1. Cd2SrSb2 (No. 164): DFT (PBE) E_f -0.5 eV per atom
2. BeCu4Ti (No. 36): DFT (r2SCAN) shear modulus of elasticity 76 GPa, Young's modulus 196 GPa
3. Si2O3BrCl (No. 1): rev-vdW-DF2 magnetization M 0.0 μB per atom
4. alpha-calcium metal: PBE+D3(BJ) DOS near EF (about ±0.2 eV) 1.271 states/eV per atom, ⟨vF⟩ 3.575 10⁵ m/s, direction-averaged ωp 4.027 eV, direction-averaged ρλ 11.98 10⁻¹⁶ Ω m²
5. Ga2SeS, two-dimensional structure, bilayer, 180° twist, S on top of Ga: PBE+D3(BJ) bilayer binding energy 0.284 J/m^2
6. MoW3Se8, sheet, +1% biaxial strain in its plane: GFN1-xTB (tight binding) calculated energy band gap 1.7 eV
7. stannous monofluorophosphate (No. 62): r2SCAN+rVV10 mass per unit volume 3.82 g/cm³, E_hull (compound itself excluded from the hull) 30 meV per atom, crystal binding energy relative to isolated atoms 4.99 eV per atom
8. cubic CsSnBr3 (Pm-3m): DFT (r2SCAN) shear modulus of elasticity 10 GPa, Young's modulus 26 GPa
9. BiLa4Sb3 (No. 221): PET-OMAD-S (machine-learned potential) maximum phonon frequency at Γ (simulation cell) 105.3 1/cm, mixing enthalpy with respect to Fm-3m LaSb and Fm-3m LaBi -1.814 meV per atom
10. MgLiSi3N5 (No. 4): DFT (PBE) magnetization M 0.0 μB per atom
11. Ba3RhO5 (P4/mmm): DFT (r2SCAN) oxygen p-band centre (occupied states only) -2.50 eV
12. LiRh6Be3Si (P-6m2): DFT (r2SCAN) (remark: the magnetic order is undecided) magnetization M 0.0 μB per atom
13. NiZr(BO3)2 (R-3): DFT (PBE) magnetization M 0.0 μB per atom
14. lead hexafluorozirconate (No. 67): DFT (r2SCAN) mass per unit volume 6.07 g/cm³, E_hull (compound itself excluded from the hull) -10 meV per atom, crystal binding energy relative to isolated atoms 5.25 eV per atom [experiment: density = 5.9 g/cm³]
15. Re3Te2Se2Br (No. 2), two-dimensional structure, 1 layer thick: PBE+D3(BJ) cleavage energy 0.4 J/m^2
16. YHfZr2N4 (R3m): DFT (r2SCAN) shear modulus of elasticity 155.2 GPa, Young's modulus 383 GPa